Crystal  Symmetry  Theory  Highest phonon energy [meV]
Ti6Ni7Ga16  Fm-3m  r²SCAN  39
TaMoN  P4/nmm  r²SCAN  76
Y3PdAl3Si2  P-62m  r²SCAN  40
Ti7TaN8  Fm-3m  PBEsol + spin-orbit coupling  79
zirconium silicon telluride  P4/nmm  r²SCAN  42
LaPt2B  P6222  r²SCAN  78
Y2VIr3  R-3m  r²SCAN  33